Calculations on MgF₂ (101) on top of SnO₂ (101), lattice match 2 with r2SCAN+rVV10 yield a work of separation per unit area of 2.50 J m⁻², a shortest distance across the interface of 1.99 angstrom and an interface dipole (ID) of -0.976 eV.
With r2SCAN+rVV10, we obtain for GaSb (110) on top of Ga₂AsP (112) [zincblende (110)] a work of separation per unit area of 0.75 J m⁻², a shortest distance across the interface of 2.41 angstrom and an interface dipole (ID) of -0.27 eV.
Calculations on Pb (111) on top of Y₂C (0001) with r2SCAN+rVV10 yield a work of separation per unit area of 2.01 J m⁻², a shortest distance across the interface of 3.38 angstrom and a ΔΦ (Pb relative to Y₂C) of -0.281 eV.
With r2SCAN+rVV10, we obtain for cubic HfO₂ (110) on top of InP (110) a work of separation per unit area of 0.88 J m⁻², a shortest distance across the interface of 2.03 angstrom and an interface dipole (ID) of -1.86 eV.